Computed values

Compound; Space group; Functional; Result
Nd-Mg compound NdMg₁₂; I4/mmm; DFT (r2SCAN); "average on-site IFC (Nd) 52 N/m; average on-site IFC (Mg) 56 N/m"
BaMgP₂O₇; P2₁/c; DFT (r2SCAN); "average on-site IFC (Ba) 100 N/m; average on-site IFC (Mg) 162 N/m; average on-site IFC (P) 1038 N/m; average on-site IFC (O) 358 N/m"